Computed values

PbCdS2 [Cm] / DFT (PBEsol) / volume of the conventional unit cell: 541.7 Å³ / number of formula units Z: 6 / volume per atom: 22.57 Å³